HSE06 hybrid DFT gives tetragonal Ta4CrW3N4 [I4mm] a cell volume V (24 atoms) of 287.6 Å³ and a volume per atom of 11.98 Å³. r²SCAN+SOC gives tetragonal Lu5ScAl2N [I4mm] a cell volume V of 388.6 Å³ and a number of atoms in the cell of 18. AM05 gives rhombohedral SrHfO3 [R3m] a cell volume V (hexagonal axes) of 207.5 Å³ and a number of formula units Z of 3. DFT (PBEsol) predicts that triclinic Cu4Cd2Si2Te5S3 [P1] has a cell volume V of 382.3 Å³ and a number of formula units Z of 1. r²SCAN+U+rVV10 gives monoclinic V2O3F3 [Pm] a cell volume V (8 atoms) of 94.00 Å³. DFT-LDA predicts that trigonal Ca2TeCl2 [P-3m1] has a cell volume V (5 atoms) of 128.8 Å³ and a volume per atom of 25.76 Å³. r2SCAN meta-GGA gives cubic RbAuF3 [Pm-3m] a cell volume V of 87.15 Å³ and a number of formula units Z of 1. r2SCAN meta-GGA predicts that MgIn2S4 [P3m1] has a cell volume V (14 atoms) of 341.0 Å³.